* hexagonal Ba4OCl6 (barium oxychloride) [P6_3mc], electrons: HSE06 + SOC 900 K Seebeck coefficient when doped to 1e+18 carriers per cubic centimeter -598 uV/K, 900 K Seebeck coefficient when doped to 1e+19 carriers per cubic centimeter -403 uV/K, 900 K Seebeck coefficient when doped to 1e+20 carriers per cubic centimeter -228 uV/K, 900 K Seebeck coefficient when doped to 1e+21 carriers per cubic centimeter -120 uV/K
* monoclinic ordered Hf0.5Ti0.5S2 [C2/m]: HSE theoretical band gap of the monolayer 1.27 eV
* cubic Cd13Rb [Fm-3c]: r²SCAN volume 24 Å3/atom
* orthorhombic Sc2SrS4 [Pnma]: r²SCAN E_form -2.3 eV atom⁻¹
* monoclinic IrSe2F [C2/m], calculated at 300 K: r²SCAN a-axis phonon thermal conductivity κph 20 W m-1 K-1, LTC along the b-axis 10 W m-1 K-1, lattice thermal conductivity along [001] 16 W m-1 K-1
* β-zinc orthoarsenite, calculated at 300 K: r²SCAN κL 1.7 W m-1 K-1, isotopically pure lattice thermal conductivity 1.7 W m-1 K-1, lattice thermal conductivity including grain-boundary scattering (100 nm grains) 1.3 W m-1 K-1, lattice thermal diffusivity 0.81 mm²/s, CV per unit volume 2.09 MJ/(m³ K), Cv-weighted anharmonic phonon linewidth as % of frequency 3.0
* orthorhombic Ni2MgCa6 [Immm]: r²SCAN volume 30 Å3/atom
* trigonal Al2MgSi4C6(0001) surface [P-3m1]: r²SCAN surface ionization potential (IP) 3.4 eV
* orthorhombic Pd3Ca2As5 [Ibam]: r²SCAN E_form -0.7 eV atom⁻¹
* La8Ge5S [I-4]: r²SCAN K0 53 GPa
* monoclinic ordered CuInSe1.5S0.5 [C2], electrons: r2SCAN + SOC (remark: The undoped crystal's own electrons and holes change the coefficient by 10 μV/K or more up to 10¹⁸ per cm³ at 600 K and up to 10¹⁹ at 900 K, and the second set's often at heavier doping and lower temperature too. Those values hang on the gap, and on giving electrons and holes the same relaxation time. r2SCAN usually makes a gap too narrow. HSE06 gives these bands a gap of 0.85 eV) maximum power factor divided by relaxation time at 300 K 0.71 ×10¹⁰ W/(m K² s), maximum power factor divided by relaxation time at 600 K 2.3 ×10¹⁰ W/(m K² s), maximum power factor divided by relaxation time at 900 K 4.7 ×10¹⁰ W/(m K² s)
* tetragonal CuCa2NSe [P4/mmm]: HSE theoretical energy gap 1.5 eV
* P4/mmm Ba2Nb5O9(001) on Fm-3m DyH2(111): r2SCAN+rVV10 ideal work of separation 1.35 J/m², shortest distance across the interface 1.94 Å, work function difference (Ba2Nb5O9 minus DyH2) 0.09 eV
* triclinic C2H8ClNOGe [P-1], P = 1.5 GPa: HSE06+BSE electron–hole binding energy of the lowest direct excitonic state 1.229 eV, first bright exciton energy EX 4.379 eV, refractive index at λ = 589 nm from the Bethe–Salpeter equation 1.791
* Hf0.9P0.1O2.05 on top of 3C-SiC: r2SCAN with hybrid band edges (remark: a learned potential made the glass; this method failed its lab check) conduction band offset (Hf0.9P0.1O2.05 relative to 3C-SiC) 2.408 eV, valence band offset (barrier for holes) 1.769 eV
* orthorhombic CuYLaSi3 [Fmmm]: r²SCAN ε2^inter(3 eV) 14, ε2^inter(5 eV) 8.5